With HSE06+D3, we obtain for orthorhombic Rh2Si (Pnma) a unit cell volume (12 atoms) of 149.3 Å³.